Computed values

PBEsol+DMFT run on Pd2Fe3 in No. 139 finished: largest long-lived d-shell local moment in the paramagnetic state = 2.466 μ_B, maximum equal-time d-shell moment = 2.728 μ_B
PBEsol+DMFT run on AgFe5Ge2 in No. 115, middle pair finished: largest long-lived d-shell local moment in the paramagnetic state = 2.427 μ_B, maximum equal-time d-shell moment = 2.662 μ_B
PBEsol+DMFT run on Zn2Au2Pd3Ni in No. 69 finished: largest long-lived d-shell local moment in the paramagnetic state = 0.790 μ_B, maximum equal-time d-shell moment = 1.018 μ_B
PBEsol+DMFT run on Nb4GeC2Sb in No. 187 finished: largest long-lived d-shell local moment in the paramagnetic state = 0.105 μ_B, maximum equal-time d-shell moment = 1.703 μ_B, ratio of the quasiparticle effective mass to the band mass = 1.075
PBEsol+DMFT run on NiTiHf2 in No. 123 finished: largest long-lived d-shell local moment in the paramagnetic state = 0.147 μ_B, maximum equal-time d-shell moment = 1.639 μ_B
PBEsol+DMFT run on W5Co in Cmmm, -2.25% uniaxial strain along [100], other dimensions held finished: largest long-lived d-shell local moment in the paramagnetic state = 0.943 μ_B, maximum equal-time d-shell moment = 1.632 μ_B, ratio of the quasiparticle effective mass to the band mass = 1.938
PBEsol+DMFT run on L12 Rh3Ta finished: largest long-lived d-shell local moment in the paramagnetic state = 0.047 μ_B, maximum equal-time d-shell moment = 1.263 μ_B, ratio of the quasiparticle effective mass to the band mass = 1.127
PBEsol+DMFT run on Fe4ZrMg in No. 216 finished: largest long-lived d-shell local moment in the paramagnetic state = 1.289 μ_B, maximum equal-time d-shell moment = 2.141 μ_B, ratio of the quasiparticle effective mass to the band mass = 2.994
PBEsol+DMFT run on PtRh2 (0001) surface in No. 164, 6.6 Å film finished: largest long-lived d-shell local moment in the paramagnetic state = 0.292 μ_B, maximum equal-time d-shell moment = 1.343 μ_B, ratio of the quasiparticle effective mass to the band mass = 1.303
PBEsol+DMFT run on PdFe3 in No. 65 finished: largest long-lived d-shell local moment in the paramagnetic state = 2.293 μ_B, maximum equal-time d-shell moment = 2.622 μ_B
PBEsol+DMFT run on MnGaAl in P42/mmc, neutral Mn-on-Al antisite, 24-atom cell finished: largest long-lived d-shell local moment in the paramagnetic state = 3.641 μ_B, maximum equal-time d-shell moment = 3.775 μ_B
PBEsol+DMFT run on NbHfN in No. 129 finished: largest long-lived d-shell local moment in the paramagnetic state = 0.093 μ_B, maximum equal-time d-shell moment = 1.707 μ_B, ratio of the quasiparticle effective mass to the band mass = 1.075
PBEsol+DMFT run on FeSeO in No. 14, at 20 GPa (remark: doubtful: the result may owe much to the strain of another method's geometry) finished: largest long-lived d-shell local moment in the paramagnetic state = 0.000 μ_B
PBEsol+DMFT run on Ni2PtPdGeSi in No. 99 finished: largest long-lived d-shell local moment in the paramagnetic state = 0.000 μ_B, maximum equal-time d-shell moment = 0.959 μ_B, ratio of the quasiparticle effective mass to the band mass = 1.100
PBEsol+DMFT run on Ni2TbGe2 in No. 139 finished: largest long-lived d-shell local moment in the paramagnetic state = 0.081 μ_B, maximum equal-time d-shell moment = 0.989 μ_B, ratio of the quasiparticle effective mass to the band mass = 1.220
PBEsol+DMFT run on Rh2SrBaO6 in No. 156, +1.2% biaxial strain in the (0001) plane finished: largest long-lived d-shell local moment in the paramagnetic state = 0.307 μ_B, maximum equal-time d-shell moment = 1.383 μ_B, ratio of the quasiparticle effective mass to the band mass = 1.214
PBEsol+DMFT run on CrPd5P in P4/mmm finished: largest long-lived d-shell local moment in the paramagnetic state = 4.213 μ_B, maximum equal-time d-shell moment = 4.323 μ_B
PBEsol+DMFT run on NiTiSi4 in No. 22 finished: largest long-lived d-shell local moment in the paramagnetic state = 0.087 μ_B, maximum equal-time d-shell moment = 1.639 μ_B, ratio of the quasiparticle effective mass to the band mass = 1.109
PBEsol+DMFT run on CuBa4NaC2O10 in No. 121, at 12 GPa finished: largest long-lived d-shell local moment in the paramagnetic state = 0.011 μ_B, maximum equal-time d-shell moment = 0.812 μ_B
PBEsol+DMFT run on Co4Mn (110) surface in No. 87, 3.9 Å film finished: largest long-lived d-shell local moment in the paramagnetic state = 3.608 μ_B, maximum equal-time d-shell moment = 3.748 μ_B
PBEsol+DMFT run on Al2Ru (001) surface in No. 70, 4.4 Å film finished: largest long-lived d-shell local moment in the paramagnetic state = 0.111 μ_B, maximum equal-time d-shell moment = 1.431 μ_B, ratio of the quasiparticle effective mass to the band mass = 1.124
PBEsol+DMFT run on Cd2TaTi3C2 in No. 156 finished: largest long-lived d-shell local moment in the paramagnetic state = 0.125 μ_B, maximum equal-time d-shell moment = 1.578 μ_B, ratio of the quasiparticle effective mass to the band mass = 1.098
PBEsol+DMFT run on MoTaCN in No. 164, neutral O_{i} defect, 32-atom cell finished: largest long-lived d-shell local moment in the paramagnetic state = 0.144 μ_B, maximum equal-time d-shell moment = 1.742 μ_B
PBEsol+DMFT run on SnMn2Se4 in No. 10 finished: largest long-lived d-shell local moment in the paramagnetic state = 4.801 μ_B, maximum equal-time d-shell moment = 4.822 μ_B
PBEsol+DMFT run on CrW2Se4Te2 in No. 156, -3.6% uniaxial strain along [0001] (remark: not the ground state) finished: largest long-lived d-shell local moment in the paramagnetic state = 0.230 μ_B, maximum equal-time d-shell moment = 2.124 μ_B
PBEsol+DMFT run on Pd4Pt4Fe in No. 139 finished: largest long-lived d-shell local moment in the paramagnetic state = 3.007 μ_B, maximum equal-time d-shell moment = 3.121 μ_B
PBEsol+DMFT run on Ru5Ir2Ni in R-3m finished: largest long-lived d-shell local moment in the paramagnetic state = 0.279 μ_B, maximum equal-time d-shell moment = 1.606 μ_B, ratio of the quasiparticle effective mass to the band mass = 1.281
PBEsol+DMFT run on Co16Ni2P9 in Cm, close pair finished: largest long-lived d-shell local moment in the paramagnetic state = 0.574 μ_B, maximum equal-time d-shell moment = 1.497 μ_B
PBEsol+DMFT run on Ti2VTaSe8 in No. 2, on the lattice of TaVSn2Se8 finished: largest long-lived d-shell local moment in the paramagnetic state = 2.140 μ_B, maximum equal-time d-shell moment = 2.507 μ_B
PBEsol+DMFT run on Cu3FeSi6N6 in No. 162 finished: largest long-lived d-shell local moment in the paramagnetic state = 0.036 μ_B, maximum equal-time d-shell moment = 1.395 μ_B, ratio of the quasiparticle effective mass to the band mass = 1.002
PBEsol+DMFT run on InCo7 in No. 225, on the lattice of Rh7In finished: largest long-lived d-shell local moment in the paramagnetic state = 1.847 μ_B, maximum equal-time d-shell moment = 1.983 μ_B
PBEsol+DMFT run on CuLu3O6 in No. 2 finished: largest long-lived d-shell local moment in the paramagnetic state = 0.000 μ_B, maximum equal-time d-shell moment = 0.813 μ_B